Calculated properties

junction between AlAs$_{0.375}$Sb$_{0.625}$ and AlSb grown on AlAs$_{0.375}$Sb$_{0.625}$(001)
functional: HSE06 + spin-orbit coupling
electron barrier from the first layer into the second: 0.0747 eV
hole barrier from the first layer into the second: -0.326 eV
calculated first layer's gap: 1.49 eV
calculated second layer's gap: 1.24 eV

LaSn2 (Cmmm), (001) surface, ending in La2Sn over 3 Sn and, on the other side, ending in 3 Sn over La2Sn
functional: r2SCAN
mean surface energy: 1.03 J/m²
mean tensile surface stress averaged over directions: 0.8 N/m

MnAu8Cu2, (110) film, about 8 Å thick (on the ordered crystal's own axes), with Hg for the outermost Au
functional: HSE06
calculated band gap: 0.00 eV

Nb-Ru-Ga compound Nb$_{2}$Ru$_{3}$Ga (Cmmm)
functional: r2SCAN
field gradient Vzz (Nb): -1.95 ×10²¹ V/m²
field gradient's asymmetry (Nb): 0.39
quadrupole coupling size (Nb): 15.1 MHz
highest NQR line (Nb): 2.48 MHz
field gradient Vzz (Ga): 3.52 ×10²¹ V/m²
field gradient's asymmetry (Ga): 0.26

Ca-Pd-Ga compound Ca$_{2}$Pd$_{3}$Ga$_{4}$ (Cmce)
functional: r2SCAN
reflectance (450 nm): 54 %
reflectance (550 nm): 64 %
reflectance (633 nm): 70 %
reflectance (650 nm): 70 %

silver gold bromide AgAuBr$_{3}$ (P$\bar{1}$)
functional: r2SCAN+rVV10
net magnetic moment: 0.00 μB/atom

Rh-Hf-Ga compound Rh$_{2}$HfGa (P4/mmm)
functional: r2SCAN
absorption of a small sphere in water (400 to 700 nm): 11 μm²/μm³
absorption of a small sphere in water (700 to 1350 nm): 5.7 μm²/μm³

Ti-Nb compound TiNb (P2$_{1}$/m)
functional: r2SCAN
volume: 17.6 Å³/atom

manganese aluminum boride (P4/mbm)
functional: r2SCAN
log moment slope with log volume: 3.34
hydrostatic bulk modulus: 241 GPa

a-Ta$_{2}$O$_{5}$-SiO$_{2}$ (molar ratio 47.1:52.9)
functional: r2SCAN+rVV10
remark: a learned potential made the glass
mean Born charge (O): -2.16 e
mean Born charge (Si): 3.80 e
mean Born charge (Ta): 5.66 e

cobalt distannide (I4/mcm)
functional: r2SCAN
shear modulus: 67 GPa
Young's modulus: 165 GPa

Na2PtO2 (Immm)
functional: AMSET without the carriers' screening of phonons (r2SCAN's bands fitted to HSE06's, with spin-orbit coupling)
share of polar phonons in the pure crystal's scattering of holes at 600 K: 96 %
ratio of the best axis's peak power factor with holes at 600 K by AMSET to the worst axis's at that doping: 37.8
peak power factor with holes at 600 K by AMSET along the best axis: 15.3 μW/(cm K²)
conductivity with 10¹⁹ holes per cm³ at 600 K by AMSET: 1 S/cm
mobility with 10¹⁹ holes per cm³ at 600 K by AMSET: 1 cm²/(V s)

Ti-Ni compound Ti$_{8}$Ni (I4/mmm)
functional: r2SCAN+rVV10
formation energy: 0.01 eV/atom

barium cadmium tantalum oxide Ba$_{2}$CdTaO$_{6}$ (Fm$\bar{3}$m), (1 0 0) face
functional: r2SCAN+rVV10
surface energy: 1.32 J/m2

barium trisulfide (P$\bar{4}$2$_{1}$m)
functional: r2SCAN and r2SCAN+rVV10
remark: signs depend on the cell's orientation
ions' part of the Pockels coefficient (r41): 0.48 pm/V
ions' part of the Pockels coefficient (r63): 0.40 pm/V

dilead molybdate (C2/m)
functional: r2SCAN
density: 7.01 g/cm³
energy above competing phases: -4 meV/atom
cohesive energy: 4.98 eV/atom
experiment: density 7.1 g/cm³ (single crystal)